r2SCAN+U run on monoclinic Mg5VO6 [C2/m, No. 12] finished: mean V spin magnetic moment including the spin polarization it induces = 3 μB
r2SCAN+U+rVV10 run on RbNaFe2Br8 [C2/m] finished: mean Fe spin magnetic moment including the spin polarization it induces = 5 μB
DFT (r2SCAN) run on cubic NbV4Sn [F-43m, No. 216] finished: mean V spin magnetic moment including the spin polarization it induces = 0.27 μB
DFT (r2SCAN) run on trigonal AgPtAsO6 [P-31c, No. 163] finished: mean Ag spin magnetic moment including the spin polarization it induces = 0.94 μB
r2SCAN+U run on tetragonal EuCo2Si2 [I4/mmm, No. 139] finished: mean Eu spin magnetic moment including the spin polarization it induces = 7.11 μB
r2SCAN+rVV10 run on triclinic C14H18CuMo4N10O13 [P-1, No. 2] finished: mean Cu spin magnetic moment including the spin polarization it induces = 1 μB
DFT (r2SCAN) run on tetragonal Co3MnN4 [I-42m, No. 121] finished: mean Mn spin magnetic moment including the spin polarization it induces = 1.37 μB
r2SCAN+U run on monoclinic SrCuRuO6 [C2, No. 5] finished: mean Ru spin magnetic moment including the spin polarization it induces = 1 μB
DFT (r2SCAN) run on cubic BiMn6O8(PO4) [F-43m, No. 216] finished: mean Mn spin magnetic moment including the spin polarization it induces = 4.32 μB
DFT (r2SCAN) run on tetragonal CaGd2S2F4 [I4/mmm, No. 139] finished: mean Gd spin magnetic moment including the spin polarization it induces = 7 μB
r2SCAN+U run on CaNiSi2O6 clinopyroxene finished: mean Ni spin magnetic moment including the spin polarization it induces = 2 μB
DFT (r2SCAN) run on rhombohedral NaBa3IrO6 [R-3c, No. 167] finished: mean Ir spin magnetic moment including the spin polarization it induces = 1.95 μB
DFT (r2SCAN) run on orthorhombic Li2CrO2 [Immm, No. 71] finished: mean Cr spin magnetic moment including the spin polarization it induces = 3.76 μB
r2SCAN+rVV10 run on CsGdMgTe3 [Cmcm] finished: mean Gd spin magnetic moment including the spin polarization it induces = 7 μB
DFT (r2SCAN) run on rhombohedral LaAg6F12 [R-3, No. 148] finished: mean Ag spin magnetic moment including the spin polarization it induces = 0.50 μB
r2SCAN+U+rVV10 run on monoclinic KLiMoCl6 [Cc, No. 9] finished: mean Mo spin magnetic moment including the spin polarization it induces = 2 μB